Gd3WO9B [No. 173]; DFT-r2SCAN; computed E_g (nonpolar reference) 3.03 eV